Computed values

r2SCAN+rVV10 run on Ru₂CoS₆ in Pnnm, No. 58 finished: net spin moment = 0.1 μB per atom